Ag2PdLa (Cmcm, No. 63) was studied in r2SCAN, where its interband ε2 at 3 eV equals 10 and its interband ε2 at 5 eV equals 6.7.